First-principles data

Calculations on F3 O6 Sb1 Ta2 (P3̄c1) with DFT-r2SCAN yield a magnetic moment of 0.00 μB per formula unit.
Calculations on C1 Nb8 (P2₁/m) with DFT-r2SCAN yield a total spin moment per formula unit of 0.00 μB.
With r²SCAN+rVV10, we obtain for Al1 Cl6 Mn1 (P1) a net magnetic moment of 0.00 μB/formula unit.
With DFT-PBEsol, we obtain for K2MgPd2 (P4/nmm) a magnetic moment per formula unit of 0.00 μB.
Calculations on NaMgCrF6 (C2) with r²SCAN+U yield a magnetic moment of 0.00 μB/formula unit.
With DFT-r2SCAN, we obtain for Ba1 Gd2 Se6 (Immm) a magnetic moment of 0.00 μB/formula unit.
With r²SCAN+U, we obtain for NiMnO2 (Pnnm) a magnetic moment per formula unit of 0.00 μB.
Calculations on Ag1 Cd1 Se2 Tl1 (Pmc2₁) with r²SCAN+rVV10 yield a net moment per formula unit of 0.00 μB.
Calculations on Bi1 Ga3 In1 Sb3 (R3m) with r²SCAN+rVV10 yield a total magnetic moment of 0.00 μB per formula unit.
Calculations on Ni1 Pd1 (R3̄m) with DFT (LDA) yield a magnetic moment per formula unit of 1.03 μB.
With DFT-r2SCAN, we obtain for α-CsSb (P212121) a magnetic moment of 0.00 μB per formula unit.
Calculations on Ba3 O3 Si1 (Cmcm) with DFT-r2SCAN yield a magnetic moment of 0.00 μB per formula unit.
With r²SCAN+rVV10, we obtain for chalcopyrite BeSnN₂ a net moment per formula unit of 0.00 μB.
With DFT-PBEsol, we obtain for CoSnF6 (R-3) (remark: other calculations of this phase find no net moment) a total spin moment of 3.00 μB per formula unit.
With DFT-PBEsol, we obtain for Al3 Co1 Ni1 Pt1 (Amm2) (remark: another spin order may be lower) a total spin moment of 0.66 μB/formula unit.
Calculations on Hf1 Nb2 O8 Ti1 (Pmm2) with DFT-PBEsol yield a total magnetic moment per formula unit of 0.43 μB.
Calculations on Mo1 N3 Ta2 (P6̄2m) with DFT-r2SCAN yield a net moment per formula unit of 0.00 μB.
With r²SCAN+rVV10, we obtain for Mg1 Te4 Zn3 (I4̄2m) a total magnetic moment of 0.00 μB/formula unit.
With PBE+U, we obtain for K2Ni2Sn2O7 (P-31m) (remark: another spin order may be lower) a total magnetic moment of 4.00 μB per formula unit.
Calculations on Cu1 Ni1 (P6̄m2) with optB86b-vdW yield a net moment of 0.00 μB/formula unit.
Calculations on Ge5 Ir1 Li10 O18 (P1) with DFT-r2SCAN yield a net moment of 0.00 μB/formula unit.
Calculations on Ni6 O8 Zn1 (Fm3̄m) with DFT-r2SCAN yield a magnetic moment of 2.00 μB/formula unit.
With DFT-PBE, we obtain for Ca1 Pb1 (Pm3̄m) a net magnetic moment of 0.00 μB/formula unit.
With DFT-PBEsol, we obtain for Co1 Ni1 O3 (R3̄) a magnetic moment of 1.00 μB per formula unit.
With HSEsol, we obtain for In15 Pb1 S16 Te8 (Cm) a magnetic moment per formula unit of 0.00 μB.
Calculations on Cu1 O6 Pd1 Rh2 (Cmmm) with DFT-r2SCAN yield a total magnetic moment of 2.57 μB per formula unit.
With DFT-PBEsol, we obtain for Ag1 Al4 Co2 (R3m) (remark: another spin order may be lower) a total spin moment per formula unit of 1.37 μB.
Calculations on Co5 Fe3 (Cmmm) with DFT-r2SCAN yield a total magnetic moment of 18.2 μB per formula unit.
With r²SCAN+U, we obtain for F5 Fe1 Rb1 (P4/m) a total magnetic moment of 0.00 μB per formula unit.
With BEEF-vdW, we obtain for Ba2 Mn1 N3 (P1̄) a total magnetic moment per formula unit of 0.00 μB.
With DFT (LDA), we obtain for La3 N6 Nb2 (I4/mmm) a magnetic moment per formula unit of 0.00 μB.
Calculations on V15F32 (P-1) with DFT-r2SCAN (remark: the magnetic order is undecided) yield a net magnetic moment of 43.00 μB/formula unit.